DFT (r2SCAN) predicts that La2Pd4AsP3 in P-4m2 has a shear modulus of 47.2 GPa, a Young's modulus of 126 GPa, a Poisson ratio of 0.34, a density of 7.85 g/cm³, a hydrostatic bulk modulus of 128 GPa and a universal anisotropy index of 0.21.

DFT (r2SCAN) gives radium bismuth oxide (RaBi2O6) in P-31m a shear modulus of 30.7 GPa, a Young's modulus of 80.9 GPa, a Poisson ratio of 0.32, a density of 7.52 g/cm³, a hydrostatic bulk modulus of 68.6 GPa and a universal anisotropy index of 1.2.

r2SCAN+rVV10 predicts that La3Bi2Te in P-3m1 has a shear modulus of 30.7 GPa, a Young's modulus of 77.7 GPa, a Poisson ratio of 0.27, a density of 7.50 g/cm³, a hydrostatic bulk modulus of 55.5 GPa and a universal anisotropy index of 2.1.

DFT (r2SCAN) predicts that Ni2IrPt in P4/mmm has a shear modulus of 115 GPa, a Young's modulus of 301 GPa, a Poisson ratio of 0.30, a density of 16.4 g/cm³, a hydrostatic bulk modulus of 254 GPa and a universal anisotropy index of 0.47.

r2SCAN+rVV10 gives GeSbF5 in P1 a shear modulus of 9.0 GPa, a Young's modulus of 22.8 GPa, a Poisson ratio of 0.27, a density of 4.33 g/cm³, a hydrostatic bulk modulus of 16.3 GPa and a universal anisotropy index of 2.3.

r2SCAN+U gives aluminum molybdenum oxide (Al3MoO6) in Pna21 a shear modulus of 76 GPa and a Young's modulus of 198 GPa.

r2SCAN+rVV10 predicts that thallium silver plutonium selenide (Tl2Ag2PuSe4) in C2/m has a shear modulus of 16.3 GPa, a Young's modulus of 43.2 GPa, a Poisson ratio of 0.33, a density of 8.38 g/cm³, a hydrostatic bulk modulus of 41.6 GPa and a universal anisotropy index of 0.18.

DFT (r2SCAN) gives Y2Ni4ZnGa3 in P-4m2 a shear modulus of 26.5 GPa, a Young's modulus of 73.8 GPa, a Poisson ratio of 0.40, a density of 7.16 g/cm³, a hydrostatic bulk modulus of 116 GPa and a universal anisotropy index of 4.6.